Computed values

Calculations on AlSbI6 in C2/m, No. 12 with r2SCAN+rVV10 yield a unit cell volume (32 atoms) of 1350 Å³. Calculations on SnPb4SeTe4 in C2/m with HSE06 hybrid DFT yield a unit cell volume (Z = 2) of 659.8 Å³. With PET-OMat-S (machine-learned potential), we obtain for scheelite GdNbO4 a unit cell volume of 317.9 Å³ and a number of formula units Z of 4. Calculations on AgZn2GaSe4 (silver zinc gallium selenide) in I-42m, No. 121 with r2SCAN+rVV10 yield a unit cell volume of 374.7 Å³ and a number of atoms in the cell of 16. With GGA-PBEsol, we obtain for CuBiOTe in P4/nmm, No. 129 a unit cell volume (Z = 2) of 152.1 Å³. Calculations on PdCoNi2 intermetallic in F-43m, No. 216 with EAM (force field) yield a unit cell volume of 195.9 Å³ and a number of formula units Z of 4. With GGA-PBE, we obtain for Ca2BiNbO6 (calcium bismuth niobium oxide) in P4/mmm, No. 123 a unit cell volume of 151.3 Å³, a number of atoms in the cell of 10 and a volume per atom of 15.13 Å³. With r2SCAN meta-GGA, we obtain for Ba6SnS8 in Fm-3m a unit cell volume (60 atoms) of 2016 Å³ and a volume per atom of 33.61 Å³. Calculations on La4Rh12B3As in Im-3m with r2SCAN meta-GGA yield a unit cell volume (Z = 2) of 656.4 Å³ and a volume per atom of 16.41 Å³. Calculations on kesterite Cu2ZnSnS4 with r2SCAN meta-GGA yield a unit cell volume (Z = 2) of 317.2 Å³ and a volume per atom of 19.82 Å³. Calculations on SrCuInSeS2 in Cmc21, No. 36 with r2SCAN meta-GGA yield a unit cell volume of 522.3 Å³, a number of atoms in the cell of 24 and a volume per atom of 21.76 Å³. With GGA-PBEsol, we obtain for MgLuPdAg in F-43m a unit cell volume (16 atoms) of 299.2 Å³. With r2SCAN+rVV10, we obtain for Bi4Te4SeS in P2/m, No. 10 a unit cell volume of 325.3 Å³ and a number of atoms in the cell of 10. Calculations on Sr4BiAs in Cmcm with r2SCAN+SOC yield a unit cell volume of 872.3 Å³ and a number of formula units Z of 4. Calculations on beta-Sn in I41/amd, No. 141 with GFN1-xTB (tight binding) yield a unit cell volume of 89.05 Å³, a number of atoms in the cell of 4 and a volume per atom of 22.26 Å³. Calculations on hcp Cs with PBE+D3(BJ) yield a unit cell volume (2 atoms) of 233.7 Å³. With MACE-MPA-0 (machine-learned potential), we obtain for Ti4AuAsO2 in P-6m2, No. 187 (remark: doubtful: it relaxed to a cell whose proportions differ from the given one's by over 8%) a unit cell volume of 105.0 Å³, a number of atoms in the cell of 8 and a volume per atom of 13.13 Å³. Calculations on Mn2W3N5 (manganese tungsten nitride) in P-6m2, No. 187 with r2SCAN meta-GGA yield a unit cell volume (Z = 1) of 101.6 Å³. With LAK, we obtain for MoAl5 intermetallic in P6322, No. 182 a unit cell volume (Z = 2) of 183.0 Å³. With GGA-PBEsol, we obtain for ZrPtSi (zirconium platinum silicide) in F-43m, No. 216 a unit cell volume (Z = 4) of 223.8 Å³ and a volume per atom of 18.65 Å³. With r2SCAN+rVV10, we obtain for Hf3Cl10 (hafnium chloride) in C2/m, No. 12 a unit cell volume of 783.4 Å³ and a number of formula units Z of 2. Calculations on Au4In7Cu intermetallic in P-43m, No. 215 with PET-OMAD-S (machine-learned potential) yield a unit cell volume (Z = 1) of 267.8 Å³ and a volume per atom of 22.32 Å³. With Stillinger-Weber (force field), we obtain for Hg2ZnSe2Te in I-4m2, No. 119 a unit cell volume (12 atoms) of 333.7 Å³. Calculations on NaIrB (sodium iridium boride) in P4/nmm, No. 129 with r2SCAN meta-GGA yield a unit cell volume (6 atoms) of 92.10 Å³.